First-principles data

Crystal	Space group	Functional	Result
GeWO4	C2/c	r2SCAN+D4	cell volume V 329.8 Å³; number of formula units Z 4
Na2H2Cl3F	Pm	r2SCAN+D3(BJ)-ATM	volume of the conventional unit cell 147.4 Å³; number of atoms in the cell 8; volume per atom 18.42 Å³
RbK3ZnP2	R3m	PET-MAD-S 1.6 (machine-learned potential)	unit cell volume (hexagonal axes) 738.8 Å³; number of atoms in the cell 21; volume per atom 35.18 Å³
iron trichloride (FeCl3)	C2/c	r2SCAN+rVV10	cell volume V 396.3 Å³; number of formula units Z 4
LaSb3Te7Se2	C2221	HSEsol	cell volume V (Z = 4) 1763 Å³
Y2Ag2Ga3	C2/m	r2SCAN meta-GGA	unit cell volume (Z = 2) 281.5 Å³; volume per atom 20.11 Å³
Hf2S2TeSe	Imm2	PET-MAD-S 1.6 (machine-learned potential)	cell volume V 626.2 Å³; number of atoms in the cell 24; volume per atom 26.09 Å³
InGaAlN3	Cm	PET-OMat-S (machine-learned potential)	unit cell volume (24 atoms) 304.4 Å³; volume per atom 12.68 Å³
TlAlSSe	Pm	vdW-DF-cx	volume of the conventional unit cell (8 atoms) 214.3 Å³; volume per atom 26.78 Å³
SnGe3S6SeTe	R3m	r2SCAN meta-GGA	cell volume (hexagonal axes, 36 atoms) 798.5 Å³
B2PAs	P-4m2	HSE06 hybrid DFT	volume of the conventional unit cell (Z = 1) 50.15 Å³
Ti3Pt	Pm-3n	PET-OMat-S (machine-learned potential)	cell volume 128.1 Å³; number of atoms in the cell 8